Computed values

Within r2SCAN+rVV10, Hg3S2Se (space group Cc, No. 9) is found to have a conventional cell volume (24 atoms) of 645.6 Å³.
V6Rh5Pd (space group Pm, No. 6) was studied in r²SCAN, where its conventional cell volume (12 atoms) equals 163.0 Å³.